First-principles data

Compound  Symmetry  Functional  Volume of the unit cell [Å³]  Number of formula units Z
orthorhombic Sr$_{2}$ZnSb$_{2}$  Cmc2$_{1}$, #36  MACE-MPA-0 (machine-learned potential)  651.8  4